First-principles data

r2SCAN+rVV10 predicts that CdSb2O6 (P2_12_12, No. 18) has a net moment of 0.00 μB/formula unit.

r²SCAN predicts that BaScThZrN4 (P2/m, No. 10) has a net moment of 0.00 μB/formula unit.